{"compound": "La₂SrSnO₆", "space_group": "R-3", "method": "LDA", "elastic constant C13 [GPa]": 45.41, "elastic constant C33 [GPa]": 144.0, "elastic constant C44 [GPa]": 38.78, "Poisson's ratio (Hill average)": 0.296, "longitudinal speed of sound in a polycrystal [km/s]": 5.130, "transverse speed of sound in a polycrystal [km/s]": 2.762}
{"compound": "SrCaTi₂N₄", "space_group": "P4mm", "method": "PBEsol", "elastic constant C13 [GPa]": 79.80, "elastic constant C33 [GPa]": 207.5, "elastic constant C44 [GPa]": 50.57, "Poisson's ratio (Hill average)": 0.381}
{"compound": "MgCdGe₂P₄", "space_group": "I-4", "method": "PBEsol", "elastic constant C13 [GPa]": 57.61, "elastic constant C33 [GPa]": 89.58, "elastic constant C44 [GPa]": 45.99, "Poisson's ratio (Hill average)": 0.297, "longitudinal speed of sound in a polycrystal [km/s]": 5.501, "transverse speed of sound in a polycrystal [km/s]": 2.957}
{"compound": "BaAuCu", "space_group": "P-6m2", "method": "HSE06", "elastic constant C13 [GPa]": 27.49, "elastic constant C33 [GPa]": 52.78, "elastic constant C44 [GPa]": 20.88, "Poisson's ratio (Hill average)": 0.307, "longitudinal speed of sound in a polycrystal [km/s]": 2.894, "transverse speed of sound in a polycrystal [km/s]": 1.527}
{"compound": "W₂CuNi", "space_group": "P4/mmm", "method": "HSE06", "elastic constant C13 [GPa]": 211.1, "elastic constant C33 [GPa]": 326.1, "elastic constant C44 [GPa]": 145.2, "Poisson's ratio (Hill average)": 0.359}